formula, space group, functional, remark, result
TlFe(AsO₄)₂, "I-4m2, no. 119", r2SCAN+U, -, mean local plus induced spin moment per Fe atom 5 μ_B
GdS2, P21/c, r²SCAN, -, mean local plus induced spin moment per Gd atom 7 μ_B
Cs₃OsF₇, "P4/mbm, no. 127", r²SCAN, -, mean local plus induced spin moment per Os atom 2 μ_B
Mn(NH₃)₂Cl₂, "C2/m, no. 12", r2SCAN+U+rVV10, -, mean local plus induced spin moment per Mn atom 5 μ_B
NaBa2OsO6, Fm-3m, r²SCAN, -, mean local plus induced spin moment per Os atom 0.98 μ_B
VWMn₄, "F-43m, no. 216", r²SCAN, -, mean local plus induced spin moment per V atom 0.94 μ_B; mean local plus induced spin moment per Mn atom 2.04 μ_B
Sm₃FeO₆, "Cmc2₁, no. 36", r2SCAN+U, -, mean local plus induced spin moment per Fe atom 5 μ_B
Ag₂Ru₂O₇, "C2/m, no. 12", r²SCAN, -, mean local plus induced spin moment per Ru atom 1.08 μ_B
BaOs₂O₆, "P-31m, no. 162", r²SCAN, -, mean local plus induced spin moment per Os atom 2.25 μ_B
W5Mn, Cmmm, r²SCAN, -, mean local plus induced spin moment per Mn atom 2.08 μ_B
Fr₂CoSiO₄, "Cmc2₁, no. 36", r2SCAN+U, -, mean local plus induced spin moment per Co atom 3 μ_B
V₆PtSn, "Pm-3, no. 200", r²SCAN, "The state that began with all its spins parallel has lost its moments, and lies 13 meV per spin above this order in r2SCAN, which is far less than parallel spins do in the model. So its spins don't follow the model, and none of these values can be relied on", mean local plus induced spin moment per V atom 1.16 μ_B
CuMg2WO6, P1, r2SCAN+U, -, mean local plus induced spin moment per Cu atom 1 μ_B
Ra₂CuO₃, "Immm, no. 71", r²SCAN, -, mean local plus induced spin moment per Cu atom 0.48 μ_B
C10H8CuN2O6PV, P-1, r2SCAN+rVV10, -, mean local plus induced spin moment per Cu atom 1 μ_B
fergusonite GdTaO₄, "C2/c, no. 15", r²SCAN, -, mean local plus induced spin moment per Gd atom 7 μ_B